Ba(OH)2 (space group I4mm) / r2SCAN+rVV10 / unit cell volume (Z = 2): 135.0 Å³
Rb2PuO2Cl4 (space group C2/m) / mBEEF / unit cell volume (Z = 2): 499.7 Å³
GeS3 (space group Pna21) / r²SCAN / unit cell volume (16 atoms): 412.6 Å³ / volume per atom: 25.79 Å³
SiN (space group Pnnm) / GGA-PBEsol / unit cell volume (8 atoms): 100.5 Å³ / volume per atom: 12.56 Å³
Rb4HgP2 (space group R-3m) / PET-OMAD-S (machine-learned potential) / unit cell volume (hexagonal axes): 814.6 Å³ / number of formula units Z: 3
BaCrSe3 (space group C2221) / r2SCAN+rVV10 / unit cell volume: 496.2 Å³ / number of atoms in the cell: 20
CdSeO4 (space group Pmn21) / GGA-PBEsol / unit cell volume (Z = 2): 162.3 Å³ / volume per atom: 13.53 Å³
Sr2Pt3Ga5 (space group Ibam) / r²SCAN / unit cell volume (Z = 4): 786.0 Å³
VCu3 (space group Pm-3m) / DFT-LDA / unit cell volume (Z = 1): 47.63 Å³
Zr6Al3CN2 (space group C2/m) / PET-OMAD-S (machine-learned potential) / unit cell volume (24 atoms): 392.4 Å³
InGa7Se5S3 (space group P3m1) / r2SCAN+D3(BJ) / unit cell volume: 382.6 Å³ / number of atoms in the cell: 16 / volume per atom: 23.91 Å³
CoFe8Ga3O16 (space group P1) / r2SCAN+U / unit cell volume (28 atoms): 299.0 Å³
GdAgW2O8 (space group C2/m) / PBE+U / unit cell volume: 653.3 Å³ / number of atoms in the cell: 48
BaTa2O6 (space group P63/mcm) / r²SCAN / unit cell volume (18 atoms): 281.3 Å³
Ti2PtCuIn2 (space group P-6m2) / r²SCAN / unit cell volume (6 atoms): 102.0 Å³
SnPb2CGe2 (space group I-4m2) / GGA-PBEsol / unit cell volume (Z = 2): 311.6 Å³
CaHfPb2O6 (space group F-43m) / OFR2 / unit cell volume (40 atoms): 569.1 Å³ / volume per atom: 14.23 Å³
Cs2SnCl4Br2 (space group C2/m) / vdW-DF2 / unit cell volume (18 atoms): 620.9 Å³ / volume per atom: 34.50 Å³
KAsF6 (space group R-3m) / r²SCAN / unit cell volume (hexagonal axes, 24 atoms): 337.0 Å³
Cu2HgI4 (space group P-42m) / GFN1-xTB (tight binding) / unit cell volume: 238.2 Å³ / number of atoms in the cell: 7 / volume per atom: 34.03 Å³
HfAu4 (space group I4/m) / r²SCAN / unit cell volume (10 atoms): 178.2 Å³
Tl3TaS4 (space group I-43m) / HSE / unit cell volume: 475.5 Å³ / number of formula units Z: 2 / volume per atom: 29.72 Å³
La2CuBiS5 (space group Ima2) / PET-OMat-S (machine-learned potential) / unit cell volume: 791.8 Å³ / number of formula units Z: 4
SnC7 (space group P-6m2) / GFN1-xTB (tight binding) (remark: doubtful: it relaxed to a cell whose proportions differ from the given one's by over 8%) / unit cell volume (Z = 1): 87.87 Å³